First-principles data

Calculations on Hg2Cd3SeS4 [Imm2] with DFT-HSE06 yield a theoretical direct gap Eg^dir of 1.15 eV and a theoretical energy gap including spin-orbit interaction of 1.12 eV. Calculations on C26H24CoN10O4S4 [P-1] with DFT-HSE06 yield a theoretical direct gap Eg^dir of 2.19 eV. With DFT-HSE06, we obtain for C11H8ClN3O [P-1] a theoretical direct gap Eg^dir of 3.45 eV and a theoretical energy gap including spin-orbit interaction of 3.41 eV. Calculations on Cu2InBS4 [I-4] with DFT-r2SCAN yield a theoretical direct gap Eg^dir of 1.59 eV. Calculations on Rb2Y2US6 [C2/m] with DFT-HSE06 yield a theoretical direct gap Eg^dir of 2.85 eV. Calculations on Rb2NaLiSe2 [Ibam] with r2SCAN+rVV10 yield a theoretical direct gap Eg^dir of 2.82 eV. Calculations on Y3SbO3 [C2/m] with DFT-HSE06 yield a theoretical direct gap Eg^dir of 1.46 eV, a theoretical energy gap including spin-orbit interaction of 0.95 eV and a theoretical direct gap Eg,dir with spin-orbit coupling included of 1.46 eV. Calculations on Sm3NiGaS7 [P63] with DFT-HSE06 (remark: 4f levels left out) yield a theoretical direct gap Eg^dir of 3.00 eV. With DFT-HSE06, we obtain for KAg2(SeO3)2 [P-1] a theoretical direct gap Eg^dir of 0.90 eV. Calculations on Tl2BiGaO4 [Pmn21] with r2SCAN+rVV10 yield a theoretical direct gap Eg^dir of 1.88 eV and a theoretical energy gap including spin-orbit interaction of 1.63 eV. Calculations on MgS (magnesium monosulfide) [Pm-3n] with DFT-HSE06 yield a theoretical direct gap Eg^dir of 4.09 eV and a theoretical energy gap including spin-orbit interaction of 4.08 eV. With DFT-HSE06, we obtain for Li2CuTaSe4 [P-42m] a theoretical direct gap Eg^dir of 3.17 eV, a theoretical energy gap including spin-orbit interaction of 2.74 eV and a theoretical direct gap Eg,dir with spin-orbit coupling included of 3.11 eV.